r²SCAN predicts that CuMgPt2O6 (#65) has a volume of the unit cell (20 atoms) of 216.6 Å³.

HSE06 predicts that Li3LuAs2 (#164) has a unit cell volume (Z = 1) of 101.0 Å³.